r²SCAN gives BaSrIn$_2$Ge$_2$ in P6$_3$/mmc a total magnetic moment of 0.00 μB/formula unit.